DFT results

Compound; Symmetry; Functional; Result
ZrNbIr2; Amm2; BLYP; cell volume (Z = 2) 147.4 Å³
ZnSn₃Nb₂O₉; Cm, monoclinic; r2SCAN meta-GGA; cell volume (30 atoms) 431.7 Å³
Hf3Pd5; P4/mmm; MACE-MPA-0 (machine-learned potential); "cell volume 141.3 Å³; number of atoms in the cell 8"
NaBiF2Br2; P4mm; DFT (PBE); "cell volume 121.1 Å³; number of atoms in the cell 6"
Ti₃CrIr₁₂; P4/mmm, tetragonal; r2SCAN meta-GGA; cell volume (16 atoms) 226.2 Å³
Ca₃BN₃; P4/mmm, tetragonal; HSE06 hybrid DFT; "cell volume 102.9 Å³; number of formula units Z 1"
CaTa₂O₆; P3̄1m, trigonal; r²SCAN+rVV10; cell volume (9 atoms) 117.9 Å³
V₉Cu; Cmmm, orthorhombic; r2SCAN meta-GGA; "cell volume 261.4 Å³; number of atoms in the cell 20"
Ag₂Ga₂STe₃; P1, triclinic; DFT (PBEsol); "cell volume 218.5 Å³; number of formula units Z 1; volume per atom 27.32 Å³"
LaIrIn; Pnma, orthorhombic; r2SCAN meta-GGA; "cell volume 278.0 Å³; number of formula units Z 4"
La₂AsN; R3̄m, rhombohedral; r2SCAN meta-GGA; "cell volume (hexagonal axes) 283.3 Å³; number of formula units Z 3; volume per atom 23.61 Å³"
CaAuBi; P6₃/mmc, hexagonal; SevenNet-0 (machine-learned potential); "cell volume 168.8 Å³; number of atoms in the cell 6"
vacancy-ordered double perovskite Cs₂RuBr₆; -; r²SCAN+rVV10; "cell volume 1182 Å³; number of formula units Z 4; volume per atom 32.82 Å³"
In₂GaAlO₆; R3, rhombohedral; SevenNet-0 (machine-learned potential); "cell volume (hexagonal axes) 331.9 Å³; number of formula units Z 3"
CsFeAl2F9; C2/c; r2SCAN meta-GGA; cell volume (Z = 4) 676.0 Å³
Co₂N; Pn3̄m, cubic; r2SCAN meta-GGA; "cell volume (6 atoms) 71.82 Å³; volume per atom 11.97 Å³"